Computed values

Task: estimate the PBEsol+DMFT result for Ca₂RuO₄ (calcium ruthenium oxide) (No. 64) (under an applied pressure of 8 GPa).
Answer: largest lasting moment of a d shell in the paramagnet 1.089 μB, largest instantaneous moment of a d shell 1.798 μB and mass enhancement of the quasiparticles 2.645

Q: What does r²SCAN give for BaRhSn₂ intermetallic (No. 63)?
A: The field gradient Vzz (Sn) is 8.69 ×10²¹ V/m² and the field gradient's asymmetry (Sn) is 0.43.

Q: What does r²SCAN give for LiF (lithium fluoride) (No. 194)?
A: The shear modulus is 28 GPa and the Young's modulus is 73 GPa.
Experiment gives LiF (Fm-3m) a Young's modulus of 91 GPa. Experiment gives LiF (rock salt, Fm-3m) a shear modulus of 48.46 GPa (297 K, adiabatic, Hill average from single-crystal constants, resonance).

Q: What does r2SCAN+rVV10 give for C₁₆H₁₉N₂Sb (No. 2)?
A: The hole mass (at 7° from [111]) is 5.4 m_e and the hole mass (at 4° from [01−1]) is 18 m_e.